Calculated properties

compound, space group, functional, result
Cu2MgSiS4, I-42m, HSE06+D3, unit-cell volume (Z = 2) 289.8 Å³
Sc2MgZn3, P4/mmm, r2SCAN, unit-cell volume 108.5 Å³; number of formula units Z 1
Sn2O, P4_2/mnm, PBEsol, unit-cell volume 122.8 Å³; number of formula units Z 2; volume per atom 20.47 Å³
NaCdCO3F, P-6m2, SevenNet-0+D3(BJ) (machine-learned potential), unit-cell volume (7 atoms) 93.53 Å³
CsKClI, R3m, r2SCAN, unit-cell volume (hexagonal axes) 522.0 Å³; number of formula units Z 3
EuSb2O4I, P4/mmm, PBEsol, unit-cell volume (Z = 1) 137.4 Å³; volume per atom 17.18 Å³
Pb2SeTe, R3m, PBEsol, unit-cell volume (hexagonal axes) 956.8 Å³; number of atoms in the cell 24
InB5O8(OH)2, C2, r2SCAN, unit-cell volume (36 atoms) 286.6 Å³